Simulation summary

vdW-DF2 run on C54 TiSi2 (Fddd) finished: formation energy from the elements = -0.15 eV per atom; vs experimental value: formation enthalpy -42.9 kcal/mol, or -0.62 eV/atom (orthorhombic)
MACE-MPA-0 (machine-learned potential) run on Ti6Al2C (No. 225) finished: formation energy from the elements = -0.46 eV per atom
r²SCAN+rVV10 run on paraelectric SbSI (Pnma) finished: formation energy from the elements = -0.38 eV per atom; vs experimental value: SbSI (phase not stated): formation enthalpy -25.4 kcal/mol (vapour pressure measurement)
SevenNet-0 (machine-learned potential) run on ordered Ba0.5Sr0.5O4 (No. 10), 1 + 1 superlattice (remark: doubtful: it relaxed to a cell whose proportions differ from the given one's by over 8%) finished: formation energy from the elements = -1.10 eV per atom
DFT-r2SCAN run on Tl2TiO3 (Pnma) finished: formation energy from the elements = -2.08 eV per atom
AM05 run on VWB4 (Pmma) (remark: doubtful: it includes the strain energy of another functional's geometry) finished: formation energy from the elements = -0.48 eV per atom
PET-OMat-S (machine-learned potential) run on Ca4BiTe2Br (No. 139) finished: formation energy from the elements = -1.49 eV per atom
DFT-r2SCAN run on MgGa4 (I4/mmm) finished: formation energy from the elements = 0.00 eV per atom
DFT-PBEsol run on Ba2SrIrO6 (No. 225) (remark: doubtful) finished: formation energy from the elements = -2.14 eV per atom
PET-OMat-S (machine-learned potential) run on HfNiTi2Si4 (No. 6) finished: formation energy from the elements = -0.51 eV per atom
DFT-r2SCAN run on La3PtSi3 (Imm2) finished: formation energy from the elements = -0.97 eV per atom
DFT (LDA) run on Ca3SbBr2Cl (No. 123) (remark: doubtful: it includes the strain energy of another functional's geometry) finished: formation energy from the elements = -1.95 eV per atom
r²SCAN+U run on NaLiPu2Br8 (P2/m) finished: formation energy from the elements = -1.88 eV per atom
DFT (LDA) run on BaAgAuF6 (C2) finished: formation energy from the elements = -2.15 eV per atom
DFT-r2SCAN run on Hf4CN2 (No. 139) finished: formation energy from the elements = -1.43 eV per atom
DFT-PBEsol run on GaVO4 (I41/a) finished: formation energy from the elements = -2.07 eV per atom